Within r²SCAN+U and HSE06, FeAs2O6 [C2/m] is found to have a highest polar longitudinal frequency of 777 cm-1.

Within r²SCAN+U+rVV10 shifted to the HSE06 gap, Br$_9$Cr$_2$K$_3$Na [P$\bar{3}$m1] is found to have a theoretical onset above band gap of 0.02 eV, an onset of direct absorption at 10 per μm of 0.58 eV, a direct absorption at 589 nm of 2.7 per μm and an efficiency of an ideal solar cell 0.5 μm thick by direct absorption of 10.9 %.

Within r²SCAN+rVV10, C14H14BrNO5 [P21] is found to have a field gradient Vzz (N) of -3.19 ×10²¹ V/m², a field gradient's asymmetry (N) of 0.10, a quadrupole coupling size (N) of 1.57 MHz, a highest NQR line (N) of 1.22 MHz, a field gradient Vzz (Br) of 74.2 ×10²¹ V/m² and a field gradient's asymmetry (Br) of 0.05.

Within r²SCAN+rVV10 with HSE06 band edges, Sr vacancy in SrZn2Sb2 [P-3m1] (in the growth that favours it most) is found to have a formation energy with Fermi level at valence band top (charge 0) of 0.79 eV, a formation energy with Fermi level at valence band top (charge -1) of 0.80 eV and a formation energy with Fermi level at valence band top (charge -2) of 0.85 eV.

Within DFT (r2SCAN), the (0001) face of As$_2$In$_2$Mg [P6$_3$/mmc] (8.6 Å thick) is found to have a work function of 4.11 eV.

The (110) face of Ni$_3$Si$_2$Y [Imma] (NM calculation) was studied in DFT (r2SCAN), where its surface energy equals 1.77 J/m².

Within r²SCAN+rVV10, Al(100) on a BaMoO$_3$(100) substrate is found to have a work of separation of 2.48 J/m², a shortest distance across of 1.95 Å and a contact potential of 1.12 eV.

Within hybrid DFT (HSE06), Mg$_2$Mn$_3$O$_8$ [P6$_3$mc] is found to have a theoretical band gap of 3.12 eV.

Cr2In [I4/mmm] was studied in DFT (r2SCAN), where its lowest optical phonon at the zone centre (negative if imaginary) equals 165.4 cm⁻¹.

Within DFT (r2SCAN), Ra2ScCmO6 [Fm-3m] is found to have a theoretical band gap with spin-orbit coupling of 0.00 eV.

magnesium sulfide [F$\bar{4}$3m] was studied in DFT (r2SCAN), where its refractive index equals 1.939. As measured, MgS (Fm-3m) has a refractive index of 2.271 (at 589 nm, 298 K).

Within r²SCAN+rVV10, Zr4PTe4 [C2/m] is found to have an elastic constant (C44) of 37.2 GPa, an elastic constant (C55) of 41.6 GPa, an elastic constant (C66) of 54.3 GPa, an elastic constant (C15) of -1.4 GPa, an elastic constant (C25) of -9.8 GPa and an elastic constant (C35) of 20.8 GPa.

Within hybrid DFT (HSE06), bismuth-site manganese (Mn$_{Bi}$) in Ba$_2$Bi$_2$O$_7$ [Imma] (on the 4b lattice site at 0, 0, 0.5) (remark: further charges may be stable) is found to have a transition level above valence band (+2/+1) of 0.61 eV, a transition level below conduction band (+2/+1) of 0.82 eV, a transition level above valence band (+1/0) of 0.98 eV and a transition level below conduction band (+1/0) of 0.46 eV.

Within DFT (r2SCAN), the YSi/Si(111) contact, with interfacial Ge is found to have an interface energy of 0.79 J/m².

MoV$_5$ [C2/m] was studied in DFT (r2SCAN), where its mean Bader charge (V) equals 0.23 e and its mean Bader charge (Mo) equals -1.15 e.

AuKSe [Cmcm] was studied in HSE12s, where its theoretical band gap equals 2.78 eV.

Within r²SCAN shifted to the HSE06 gap, Li2Sc2ZrSe6 [C2/m] is found to have a refractive index at 589 nm (perpendicular to the ab plane) of 2.80, a refractive index at 589 nm (along a) of 3.33 and a refractive index at 589 nm (along b) of 3.36.

Within DFT (r2SCAN), the (103) face of BFeW [Pnma] is found to have a surface energy of 3.34 J/m².

TaW3Mo8 [Immm] was studied in DFT (r2SCAN), where its resistivity times mean free path along worst axis equals 8.75 ×10⁻¹⁶ Ω m².

As$_3$Be$_2$Ge$_2$P [C2] was studied in a photovoltaic cell's simulation (drift-diffusion, with HSE06's gap and AMSET on r²SCAN's bands), where its cell efficiency under the lamp equals 2.01 %, its fill factor under the lamp equals 52 %, its short-circuit current per watt under the lamp equals 181 mA/W and its open-circuit voltage under the lamp equals 0.21 V.

Within DFT (r2SCAN), FrH$_4$Rh [C2/c] is found to have an energy above hull of 47 meV/atom, a density of 5.24 g/cm³ and a formation energy with spin-orbit coupling of -0.207 eV/atom.

CoC6N6H3 [P-31m] was studied in DFT (r2SCAN), where its bulk modulus equals 54 GPa.

Within DFT (r2SCAN), Co$_2$NbSi [P6$_3$/mmc] is found to have an energy of formation of -0.43 eV per atom.

Within hybrid DFT (HSE06), TaB2 [P63/mmc] is found to have a lowest optical phonon at the zone centre (negative if imaginary) of 95.11 cm⁻¹.

O$_6$Sr$_2$TiZr [I4/m] was studied in DFT (r2SCAN), where its quadrupole coupling size (Zr) equals 1.29 MHz, its highest NQR line (Zr) equals 0.388 MHz, its field gradient Vzz (Ti) equals 0.35 ×10²¹ V/m², its field gradient's asymmetry (Ti) equals 0.00, its quadrupole coupling size (Ti) equals 2.09 MHz and its highest NQR line (Ti) equals 0.449 MHz.

Within hybrid DFT (HSE06), NdAuPb [P63/mmc] (remark: 4f levels left out) is found to have a theoretical band gap of 0.00 eV.

MgMoN$_4$Zn$_2$ [I$\bar{4}$2m] was studied in DFT (r2SCAN), where its powder d equals 20.0 pm/V, its largest d with pump and harmonic polarised alike equals 27.4 pm/V and its Miller ratio equals 0.124 pm/V.

Within DFT (r2SCAN), AlCu$_3$Ga$_4$N$_4$V$_{12}$ [R3] is found to have a theoretical band gap of 0.00 eV.

An oxygen vacancy defect (Vac$_{O}$) in barium yttrium oxide [Pnma] (4c site (0.07, 0.25, 0.57), most favorable growth conditions for this defect) was studied in r²SCAN with HSE06 band edges (remark: further charges may be stable), where its formation energy with Fermi level in mid gap equals -1.21 eV.

Within r²SCAN+rVV10, K$_2$Mg$_2$SSe$_2$ [C2/m] is found to have an energy of formation of -1.51 eV per atom.

Within r²SCAN+rVV10, Ra(100) on a SiO$_2$(100) [I$\bar{4}$2d] substrate is found to have a shortest distance across of 2.64 Å.

Within hybrid DFT (HSE06), I$_4$KOTa [C2] is found to have a theoretical band gap of 1.68 eV.